First-principles data

Task: estimate the r2SCAN+U result for dolomite-type MnSn(BO₃)₂.
Answer: specific isochoric heat capacity cv at T = 298 K 0.537 J/(g K)

Q: What does mBEEF give for Zn₆S₂TeSe₃ (P1) (uniaxially strained by -1.5% along [001])?
A: The computed direct gap Eg,dir is 2.098 eV.

Task: estimate the r2SCAN result for MgIrSn4 (I4/mcm).
Answer: ε2^inter(3 eV) 22 and ε2^inter(5 eV) 9.5

Q: What does r2SCAN give for schaurteite (Ca₃Ge(SO₄)₂(OH)₆·3H₂O)?
A: The S 3p electron count per atom (filled states) is 1.2, the occupied S 3p band center relative to the valence band maximum is -5.90 eV, the O 2p electron count per atom (filled states) is 5.0 and the occupied O 2p band center relative to the valence band maximum is -2.77 eV.

Q: What does PBEsol give for Ti₂CN (C2/m)?
A: The heat of formation is -1.5 eV atom⁻¹.

Task: estimate the r2SCAN+U result for schafarzikite-type NiSb₂O₄ (for T = 600 K).
Answer: force from third-order IFCs as % of that from second-order IFCs at classical thermal displacements 23, percentage of the inverse lifetime of heat-carrying phonons due to four-phonon collisions 31 and coherence contribution to lattice thermal conductivity in percent 27

Task: estimate the PBEsol result for Ca₂CdCuO₄ (Cmmm).
Answer: mean atomic volume 13 Å³ per atom

Q: What does r2SCAN give for TbSnGe (Cmcm)?
A: The ρλ along the worst axis is 31.3 ×10⁻¹⁶ Ω m².

Q: What does r2SCAN+rVV10 shifted to the HSE06 gap give for RbPCl6 (C2/c)?
A: The photon energy hν at the 1 per micron onset of direct absorption is 3.50 eV, the computed absorption onset energy minus bandgap is 0.18 eV, the photon energy hν at the 10 per micron onset of direct absorption is 4.23 eV, the α_dir(589 nm) is 0.00 per μm and the photovoltaic efficiency limit of a 0.5 μm film from direct optical transitions is 1.2 %.

Task: estimate the HSE06 result for interstitial Co in amorphous ZrO2 (mean over sites) (remark: this method missed its lab check; a learned potential made the glass).
Answer: vertical transition level (+4 → +3) relative to the valence band maximum 1.56 eV, vertical transition level (+4 → +3), depth below the conduction band minimum 3.65 eV, vertical transition level (+3 → +2) relative to the valence band maximum 2.66 eV, vertical transition level (+3 → +2), depth below the conduction band minimum 2.55 eV, vertical transition level (+2 → +1) relative to the valence band maximum 4.51 eV and vertical transition level (+2 → +1), depth below the conduction band minimum 0.71 eV

Task: estimate the HSE06 + SOC result for Cu₃VO₄ (I-42m).
Answer: a-axis Seebeck coefficient αa (undoped, T = 900 K) -623 μV/K and thermopower S (undoped, c direction, 900 K) -488 μV/K

Task: estimate the r2SCAN result for MgAg₃Zn (C2/c).
Answer: heat of formation -0.1 eV atom⁻¹